HSE06 predicts that Pd interstitial migration in orthorhombic yttrium trifluoride (+2 charge state, unpaired electrons: 2) (remark: If the spin changes on the way, to 0 unpaired electrons, the barrier in HSE06 could be as low as 1.63 eV) has a ΔEm ([0 1 0] direction) of 1.75 eV. r2SCAN+rVV10 gives CsRbGeO2Se [C2/m] a conduction-band effective mass 16° off the bc-plane normal of 0.30 m₀, a me* along b of 0.49 m₀ and a me* at 16° from c of 0.50 m₀. r2SCAN predicts that Y2PtGe3 [Fmmm] has a Drude plasma energy ħΩ_p of 3.32 eV, a root-mean-square Fermi velocity of 4.55 ×10⁵ m/s, a figure of merit ρ0λ of 21.2 ×10⁻¹⁶ Ω m², a minimum unscreened plasma frequency of 2.89 eV, a highest plasma frequency ωp in any direction of 3.54 eV and a product of resistivity and electron mean free path along the most favourable axis of 18.2 ×10⁻¹⁶ Ω m². r2SCAN predicts that As1 Au1 Sc4 Te2 [#10] has a minimum scandium–arsenic bond distance d_min of 2.73 Å, a minimum scandium–gold bond distance d_min of 2.76 Å and a minimum scandium–tellurium bond distance d_min of 2.96 Å. r2SCAN gives Al1 Ge4 La2 Ni3 [#115] an absorptive part of the interband relative permittivity at 3 eV of 14 and an absorptive part of the interband relative permittivity at 5 eV of 12. r2SCAN gives Eu1 O14 P5 [#14] an energy above the convex hull of 0.0 meV per atom, a cohesive energy per atom of 5.39 eV/atom and a crystal density of 3.46 g/cm3. r2SCAN + SOC predicts that As4 Ba3 Ga2 [#15] has a VB spin splitting of 0.00 meV, a valence-band spin-splitting coefficient α of 0.00 eV Å, a conduction-band spin splitting of 0.00 meV and a conduction band spin splitting parameter αc of 0.00 eV Å. DD-RSH-CAM gives interstitial Nb in N3 Nb1 Sr2 [#15] a (+5/+3) level relative to the valence band maximum of 1.40 eV, a (+5/+3) level's depth below the conduction band minimum of 2.48 eV, a (+3/+2) level relative to the valence band maximum of 1.91 eV, a (+3/+2) level's depth below the conduction band minimum of 1.97 eV, a (+2/+1) level relative to the valence band maximum of 2.16 eV and a (+2/+1) level's depth below the conduction band minimum of 1.72 eV. r2SCAN with HSE06 band edges gives Mg on the Y site in Ba1 K1 O7 Si2 Y1 [#14] (remark: further charges may be stable) an acceptor ionization energy (0/−1) of 1.80 eV and a (0/−1) level's depth below the conduction band minimum of 4.69 eV. HSE06 gives Cs3TlCa2Br9 [P-3m1] a theoretical energy gap of 0.67 eV. r2SCAN gives S1 Se2 Te1 Zr8 [#8] (1/1 SL) a V/N of 22.2 Å³ per atom. r2SCAN predicts that tetragonal barium molybdate has a hole polaron coupling constant α of 7.8 and an electron Fröhlich coupling constant of 6.5.